| Crystal | Symmetry | Functional | E_hull [meV/atom] | Atomization energy per atom [eV/atom] | N(EF) [per eV per atom] | Band-structure Sommerfeld coefficient γ_band [mJ/(mol K²)] | Density [g/cc] |
|---|---|---|---|---|---|---|---|
| PdUS4 | P2/m | r2SCAN+rVV10 | 149 | 4.73 | 0.45 | 6.30 | 6.00 |